First-principles data

According to r2SCAN+rVV10, PuNpCs2Se4 [P2/m, no. 10] has a hole effective mass along b of 0.35 m0, an effective mass of holes at 8° to the bc-plane normal of 3.0 m0 and a hole effective mass mh* at 8° from [001] of 14 m0.
According to DFT-r2SCAN, BaI2·2H2O [C2/c, no. 15] has a m*h,∥c of 0.48 m0, a hole effective mass along b of 2.6 m0 and a mh* (⊥ bc plane) of 46 m0.